We ran PBEsol+DMFT on Sc2Co3Al (P63/mmc) and found that its coefficient of the T-linear term in the electronic heat capacity is 17.184 mJ/(mol K²).
We ran PBEsol+DMFT on Ni2P (P42/mnm) and found that its coefficient of the T-linear term in the electronic heat capacity is 6.417 mJ/(mol K²).
When the (110) surface plane of TiAgZnIn (P4mm) (4.2 Å thick film) is calculated with PBEsol+DMFT, the coefficient of the T-linear term in the electronic heat capacity is 25.220 mJ/(mol K²).
When MgHfCoGa (F-43m) is calculated with PBEsol+DMFT, the coefficient of the T-linear term in the electronic heat capacity is 11.084 mJ/(mol K²).
We ran PBEsol+DMFT on W3VCN (Imm2) (+1.5% isotropic strain within the (010) plane) and found that its coefficient of the T-linear term in the electronic heat capacity is 6.282 mJ/(mol K²).
When LuCuO3 (R-3c) (in the unit cell of LaCuO3) is calculated with PBEsol+DMFT, the coefficient of the T-linear term in the electronic heat capacity is 4.925 mJ/(mol K²).
When Co2Pt2Ni3 (C2/m) is calculated with PBEsol+DMFT, the coefficient of the T-linear term in the electronic heat capacity is 107.31 mJ/(mol K²).
We ran PBEsol+DMFT on Mo6RhGa (Pm-3) and found that its coefficient of the T-linear term in the electronic heat capacity is 20.432 mJ/(mol K²).
We ran PBEsol+DMFT on Mg4RhPd2Ag (R-3m) and found that its coefficient of the T-linear term in the electronic heat capacity is 8.232 mJ/(mol K²).
We ran PBEsol+DMFT on Ba2HfNbO6 (Fm-3m) and found that its coefficient of the T-linear term in the electronic heat capacity is 10.91 mJ/(mol K²).
We ran PBEsol+DMFT on Ir2Ni (Cmcm) and found that its coefficient of the T-linear term in the electronic heat capacity is 9.414 mJ/(mol K²).
When Ti3Cd2 (R-3m) (in the unit cell of Ti3Al2) is calculated with PBEsol+DMFT, the coefficient of the T-linear term in the electronic heat capacity is 34.365 mJ/(mol K²).
We ran PBEsol+DMFT on RhCo3C (Pm-3m) and found that its coefficient of the T-linear term in the electronic heat capacity is 31.335 mJ/(mol K²).
When the (100) surface plane of Ti2PdSi2 (P4/mbm) (6.2 Å thick film) is calculated with PBEsol+DMFT, the coefficient of the T-linear term in the electronic heat capacity is 7.575 mJ/(mol K²).
When the (001) surface plane of CrIrCo2 (Cmcm) (8.0 Å thick film) is calculated with PBEsol+DMFT, the coefficient of the T-linear term in the electronic heat capacity is 26.600 mJ/(mol K²).
When a (100) thin film of Ta4WC5 (≈14-Å-thick layer, film plane {211} in the underlying cubic frame, outermost Ta exchanged for Nb) is calculated with PBEsol+DMFT, the coefficient of the T-linear term in the electronic heat capacity is 12.15 mJ/(mol K²).
When tetragonal Mo2B (I4/mcm) is calculated with PBEsol+DMFT, the coefficient of the T-linear term in the electronic heat capacity is 5.301 mJ/(mol K²). In the lab, it shows a Sommerfeld coefficient of 8.52 mJ/(mol K²).
When NiAu4Ag (P4/mmm) is calculated with PBEsol+DMFT, the coefficient of the T-linear term in the electronic heat capacity is 9.762 mJ/(mol K²).
When HfNi3 (Pmmn) is calculated with PBEsol+DMFT, the coefficient of the T-linear term in the electronic heat capacity is 4.808 mJ/(mol K²).
We ran PBEsol+DMFT on Sc4Co3Ge (P4/mmm) and found that its coefficient of the T-linear term in the electronic heat capacity is 20.472 mJ/(mol K²).
When MoOBr2I2 (C2/m) (-0.75% isotropic strain within the (001) plane) is calculated with PBEsol+DMFT, the coefficient of the T-linear term in the electronic heat capacity is 5.532 mJ/(mol K²).
When the (100) surface plane of Zr2MoGe2 (P4/mbm) (6.8 Å thick film) is calculated with PBEsol+DMFT, the coefficient of the T-linear term in the electronic heat capacity is 13.185 mJ/(mol K²).
When Ti2Co4CuRh (P4/mmm) (superlattice period 1 + 1) is calculated with PBEsol+DMFT, the coefficient of the T-linear term in the electronic heat capacity is 29.384 mJ/(mol K²).
We ran PBEsol+DMFT on Nb2B3 (Imm2) (on the lattice of W2B3) and found that its coefficient of the T-linear term in the electronic heat capacity is 5.950 mJ/(mol K²).
When Pt2Pd3Cu (P4/mmm) is calculated with PBEsol+DMFT, the coefficient of the T-linear term in the electronic heat capacity is 18.108 mJ/(mol K²).
When MoCo3 (Pm-3m) is calculated with PBEsol+DMFT, the coefficient of the T-linear term in the electronic heat capacity is 18.472 mJ/(mol K²).
We ran PBEsol+DMFT on Ba2TiTaO6 (P4/mmm) (in the unit cell of Ba2ZrTaO6) and found that its coefficient of the T-linear term in the electronic heat capacity is 19.51 mJ/(mol K²).
When Ru2NiAl (Fm-3m) is calculated with PBEsol+DMFT, the coefficient of the T-linear term in the electronic heat capacity is 15.988 mJ/(mol K²).
We ran PBEsol+DMFT on Mg2RhAl3 (R-3m) and found that its coefficient of the T-linear term in the electronic heat capacity is 4.536 mJ/(mol K²).
We ran PBEsol+DMFT on Fe3Si2 (R-3m) (-0.75% biaxial strain in the (0001) plane) and found that its coefficient of the T-linear term in the electronic heat capacity is 56.15 mJ/(mol K²).
We ran PBEsol+DMFT on Co4NiAl3 (P4mm) (strained +3.38% in shear between [001] and [100]) and found that its coefficient of the T-linear term in the electronic heat capacity is 155.60 mJ/(mol K²).
When SrNi2P2 (I4/mmm) is calculated with PBEsol+DMFT, the coefficient of the T-linear term in the electronic heat capacity is 8.100 mJ/(mol K²).